Cd2SbTaAs4 [Pmm2] | r²SCAN | conventional cell volume (Z = 1): 226.6 Å³
iron(III) bromide (FeBr3) [R-3] | r²SCAN+rVV10 | volume of the unit cell (hexagonal axes, 24 atoms): 650.2 Å³ | volume per atom: 27.09 Å³
Hf2B3 [Cmcm] | PET-OMat-S (machine-learned potential) | unit cell volume (Z = 4): 222.7 Å³ | volume per atom: 11.13 Å³
Ir2Ga3 [P-3m1] | r²SCAN | unit-cell volume: 78.65 Å³ | number of formula units Z: 1
PbMg3SeTe3 [Pmm2] | GGA-PBEsol | volume of the conventional unit cell (8 atoms): 276.0 Å³
antifluorite sodium selenide [Fm-3m] | PET-OMAD-S (machine-learned potential) | unit-cell volume: 312.0 Å³ | number of formula units Z: 4
Ba2Ag2PSb [P-6m2] | GGA-PBEsol | unit cell volume: 166.8 Å³ | number of formula units Z: 1
Ga4Al2As3P3 [C2] | GFN1-xTB (tight binding) | volume of the conventional unit cell (Z = 2): 540.4 Å³ | volume per atom: 22.52 Å³
Na2SnZrSeS3 [Pm] | GGA-PBEsol | unit cell volume (8 atoms): 177.1 Å³
Ru6Au7Ge2Si3 [P4/mmm] | r²SCAN | cell volume V: 265.7 Å³ | number of formula units Z: 1
MgHf12PbGe4C6 [P-6] | r²SCAN | volume of the conventional unit cell: 395.3 Å³ | number of formula units Z: 1
TaAlCo3Ni [R3m] | PET-OMat-S (machine-learned potential) | cell volume V (hexagonal axes, 18 atoms): 220.0 Å³
Zr3Ir [Pm-3n] | MACE-MPA-0 (machine-learned potential) | volume of the conventional unit cell: 162.4 Å³ | number of formula units Z: 2
magnesium metavanadate (MgV2O6) [C2/m] | GGA-PBEsol | unit cell volume (Z = 2): 237.2 Å³
NiCuTe [P4/nmm] | GGA-PBEsol | volume of the conventional unit cell: 92.98 Å³ | number of formula units Z: 2
Sc2O3 [R-3] | r²SCAN+rVV10 | unit cell volume (hexagonal axes, Z = 6): 365.9 Å³